compound & symmetry & functional & remark & result \\
\hline
V$_5$Pd & No. 65 & SevenNet-l3i5 (machine-learned potential) & - & cell volume (Z = 2) 165.5 Å³; volume per atom 13.79 Å³ \\
Ba$_3$Ga$_3$Si$_2$SbO$_{14}$ & No. 150 & PBEsol & - & conventional cell volume (Z = 1) 322.6 Å³ \\
Pd$_8$In$_2$Se & No. 123 & PET-OMat-S (machine-learned potential) & - & unit-cell volume (11 atoms) 184.2 Å³; volume per atom 16.75 Å³ \\
Fe$_2$MnPd & No. 225 & PBEsol & doubtful & unit cell volume 198.0 Å³; number of formula units Z 4 \\
Ta3Sn & Pm-3n & r²SCAN-L & - & volume of the conventional unit cell (8 atoms) 149.6 Å³ \\
LiScS$_2$ & No. 156 & CHGNet 0.3.0+D3(BJ) (machine-learned potential) & - & unit cell volume 243.9 Å³; number of formula units Z 3 \\
ordered Mg$_{0.8}$Hg$_{0.2}$S & No. 36 & HSE06 & - & cell volume (40 atoms) 932.0 Å³ \\
Cu2CdTiS4 & I-42m & PET-MAD-S 1.6 (machine-learned potential) & - & cell volume V (16 atoms) 320.5 Å³ \\
Li$_8$MgGe & No. 129 & PBE & - & cell volume V 371.2 Å³; number of formula units Z 2 \\
Sr2MnO3(OH) & P21 & r²SCAN+U+rVV10 & - & unit cell volume 196.8 Å³; number of atoms in the cell 16; volume per atom 12.30 Å³ \\
CdGeN2 & R-3m & r²SCAN & - & unit cell volume (hexagonal axes, Z = 3) 196.8 Å³ \\
Sr13Al6Ge8O & C2/m & r²SCAN & - & unit-cell volume 1599 Å³; number of formula units Z 2 \\